{"formula": "PtAs2", "sg": "Pa-3", "case": "N on As's site, in the growth that favours it most", "xc": "r2SCAN with HSE06 band edges", "ΔEf(q = 0) with the Fermi energy at the VBM [eV]": 3.33}
{"formula": "K₂OHBr(012) surface", "sg": "P2₁/m, No. 11", "case": "H (out of KHBr) termination above O, K, KBr (out of KHBr) and KHBr, from the bulk band edges", "xc": "DFT-r2SCAN", "surface ionization potential (IP) [eV]": 5.31}
{"formula": "In₂F₃", "sg": "C2/m, No. 12", "case": "n-type conduction", "xc": "HSE06 + SOC", "maximum S²σ/τ at 300 K [×10¹⁰ W/(m K² s)]": 3.4, "maximum S²σ/τ at 600 K [×10¹⁰ W/(m K² s)]": 9.9, "maximum S²σ/τ at 900 K [×10¹⁰ W/(m K² s)]": 19}
{"formula": "ScSi(001) on NaHF₂(011̄2)", "xc": "r2SCAN+rVV10", "remark": "this method failed a lab check: work of separation", "work of separation per unit area [J m-2]": 0.78}
{"formula": "vanadium dioxide", "sg": "C2/c, No. 15", "experimental value": "VO2 (monoclinic, P21/c): static permittivity = 30 (low-temperature insulating phase, approximate)", "xc": "r2SCAN+U and HSE06", "εs": 30.0}
{"formula": "Sn₆Ta₆Zr", "sg": "P6/mmm, No. 191", "xc": "DFT-r2SCAN", "L*": 77, "a* value": 1, "CIE 1976 b* coordinate": 3, "C*": 3}
{"formula": "Bi₂ZnBa₂", "sg": "Ibam, No. 72", "xc": "Boltzmann equation in r2SCAN+rVV10", "relative coherence contribution to the lattice thermal conductivity at 300 K (dispersion-corrected r2SCAN) [%]": 6.00, "ratio of largest to smallest principal lattice thermal conductivity at 300 K from the phonon Boltzmann equation at the r²SCAN level": 1.44, "lowest principal lattice thermal conductivity at 300 K from the phonon Boltzmann equation with r2SCAN force constants [W/mK]": 1.08, "mean relative phonon linewidth at 300 K (dispersion-corrected r2SCAN) [%]": 1.9, "r2SCAN BTE lattice thermal conductivity at 300 K, averaged over x, y and z [W/mK]": 1.34}
{"formula": "LaC₂IO₆", "sg": "C2/c, No. 15", "case": "T/K = 300", "xc": "DFT-r2SCAN", "constant-volume heat capacity [MJ/(m³ K)]": 1.80}
{"formula": "CdAl4As2P2S", "sg": "Pm", "xc": "MACE-MPA-0 (machine-learned potential)", "cell volume per atom [A^3/atom]": 22.7}
{"formula": "Al₆Tc(111) surface", "sg": "Cmcm, No. 63", "case": "Al termination above Al and 2 Al", "xc": "DFT-r2SCAN", "workfunction [eV]": 4.35}
{"formula": "RbK3Os2O6", "sg": "P-3", "xc": "DFT-r2SCAN", "cell volume per atom [A^3/atom]": 22.3}
{"formula": "UAuBaTe₃", "sg": "Cmcm, No. 63", "xc": "r2SCAN+rVV10", "cell volume per atom [A^3/atom]": 32.6}
{"formula": "NiAl(110) on top of B-terminated MoB₂(0001) (rhombohedral MoB₂ type)", "xc": "r2SCAN+rVV10", "interface separation energy [J m-2]": 3.35, "interfacial work of adhesion (bounded above by 2γ of the metal) [J m-2]": 3.35, "contact angle θ [deg]": 47, "interfacial spacing d [Å]": 1.81}
{"formula": "NbCo2Ga", "sg": "Fm-3m", "case": "(110) surface, 4.2 Å film", "xc": "DFT-PBEsol", "specific surface energy [J m-2]": 2.16}
{"formula": "Ti4RuPd", "sg": "P4/mmm", "case": "-3% biaxial strain in the (001) plane, other dimensions held", "xc": "DFT-r2SCAN", "strain energy per atom [meV atom⁻¹]": 36.96, "average in-plane stress (tensile positive) [GPa]": -13.39}
{"formula": "amorphous Ta–O (28.6 at.% Ta and 71.4 at.% O)", "case": "Os incorporated on the Ta site", "xc": "DFT-HSE06", "remark": "this method missed its lab check; a learned potential made the glass", "std. dev. over sites, vertical level vs. VBM, -3 → -2 [eV]": 0.60}
{"formula": "C₁₂H₂₀Ca₂CuN₆O₂₂", "sg": "P1̄, No. 2", "xc": "r2SCAN+U+rVV10", "μ_0M_s [T]": 0.020}
{"formula": "kesterite SnZnAg₂Te₄", "case": "temperature: 120", "xc": "Boltzmann equation in the hybrid HSE06", "direction-averaged lattice thermal conductivity κ_lat at 120 K from the HSE06 phonon BTE [W/mK]": 5.76, "HSE06-BTE phonon thermal conductivity at 120 K, minimised over all directions [W/mK]": 5.55, "κL,max/κL,min at 120 K (HSE06, BTE)": 1.06, "mode-averaged relative phonon linewidth ⟨Γ/ω⟩ (HSE06 + BTE, 120 K) [%]": 1.07, "off-diagonal fraction κOD/κL at 120 K from phonon Boltzmann transport at the HSE06 level [%]": 0.67}
{"formula": "Pb₂RuKO₆", "sg": "P2₁/c, No. 14", "xc": "MACE-MPA-0 (machine-learned potential)", "remark": "doubtful", "K0 [GPa]": 51}
{"formula": "AlZn₄Ni₅", "sg": "P4/mmm, No. 123", "xc": "DFT-r2SCAN", "ε2^inter(0.5 eV)": 38, "ε2^inter(0.75 eV)": 22, "ε2^inter(1 eV)": 18, "ε2^inter(1.25 eV)": 18, "ε2^inter(1.5 eV)": 17, "ε2^inter(2 eV)": 12}
{"formula": "9R-barium manganite", "sg": "R3̄m, No. 166", "xc": "r2SCAN + SOC", "magnetocrystalline anisotropy coefficient [MJ/m³]": -0.20, "MCA energy [meV per magnetic atom]": -0.082}
{"formula": "palladium(II) selenide", "sg": "P4₂/mmc, No. 131", "case": "pressurized to 6 GPa", "experimental value": "PdSe (P42/m) at ambient pressure: band gap = 0.2 eV (thermal gap)", "xc": "DFT-HSE06", "remark": "doubtful", "calculated E_gap [eV]": 0.31}
{"formula": "Ge₂Te₃", "sg": "R3̄m, No. 166", "xc": "rev-vdW-DF2", "density [g/cm^3]": 6.43, "formation energy with respect to competing phases [meV atom⁻¹]": 49, "total density of states (TDOS) at EF [per eV per atom]": 0.60}
{"formula": "InBiSr₂O₆", "sg": "P2₁/c, No. 14", "xc": "DFT-HSE06", "calculated minimum direct energy gap [eV]": 2.20, "calculated energy gap including spin-orbit interaction [eV]": 2.21, "calculated lowest direct bandgap including spin-orbit interaction [eV]": 2.21}
{"formula": "Pd₂AgO₄", "sg": "C2/m, No. 12", "xc": "DFT-r2SCAN", "formation energy from the elements [eV per atom]": -0.35}
{"formula": "WNbTa₂", "sg": "P4/mmm, No. 123", "xc": "DFT-r2SCAN", "remark": "metallic, and in good metals electrons carry most of the heat", "bulk-to-shear modulus ratio": 4.26, "vl [km s⁻¹]": 4.32, "speed of sound (transverse waves) [km s⁻¹]": 1.83, "average sound velocity [km s⁻¹]": 2.07, "Debye temperature [K]": 237, "κL,min [W/mK]": 0.66}
{"formula": "Ag₃BrF₃", "sg": "C2/m, No. 12", "xc": "DFT-HSE06", "calculated single-spin-channel band gap [eV]": 2.64}
{"formula": "strontium hafnate", "sg": "Pnma, No. 62", "xc": "r2SCAN, harmonic", "lowest Γ-point optical phonon frequency (r2SCAN, negative if imaginary) [cm-1]": 87, "r2SCAN maximum zone-center phonon frequency without the nonanalytic correction [cm-1]": 814, "lowest r2SCAN vibrational frequency among modes that double the unit cell (negative for an imaginary mode) [cm-1]": 61, "r2SCAN imaginary soft-mode frequency (most negative value, 0 if none) [cm-1]": 0, "upper limit of the r2SCAN phonon spectrum [cm-1]": 814, "mean phonon wavenumber at the r²SCAN level [cm-1]": 298}
{"formula": "ReSc₆O₁₂", "sg": "R3̄, No. 148", "xc": "DFT-r2SCAN", "magnetic moment [μB/atom]": 0.00}
{"formula": "Am₂ZnBaO₅", "sg": "I4/mcm, No. 140", "xc": "DFT-r2SCAN", "calculated minimum direct energy gap [eV]": 0.12, "calculated energy gap including spin-orbit interaction [eV]": 0.00}
{"formula": "AlFeCuO₄", "sg": "P2₁, No. 4", "case": "T/K = 600", "xc": "r2SCAN+U", "percentage ratio of third-order to harmonic forces under classical thermal sampling": 22, "Γ_4ph as a percentage of Γ_total for heat-carrying phonons": 16, "percentage of lattice thermal conductivity from wave-like tunnelling": 26}
{"formula": "divanadium carbide", "sg": "Pbcn, No. 60", "experimental value": "V2C (phase not stated): formation enthalpy = -147.28 kJ/mol (298 K)", "xc": "rVV10", "formation energy from the elements [eV per atom]": -0.41}